Calculations on Ba2AuGa3 (space group #69) with r2SCAN yield an average Bader charge of Ba of 1.26 e, an average Bader charge of Au of -1.09 e and an average Bader charge of Ga of -0.48 e. With r2SCAN, we obtain for MnPt6Au (space group #123) an average Bader charge of Mn of 1.14 e, an average Bader charge of Pt of -0.20 e and an average Bader charge of Au of 0.04 e. With r2SCAN, we obtain for SrPtZnAl (space group #160) an average Bader charge of Sr of 1.39 e, an average Bader charge of Pt of -2.72 e, an average Bader charge of Zn of -0.31 e and an average Bader charge of Al of 1.63 e. Calculations on Ir2Cu3Zn4 (space group #12) with r2SCAN yield an average Bader charge of Ir of -0.96 e, an average Bader charge of Cu of 0.09 e and an average Bader charge of Zn of 0.41 e.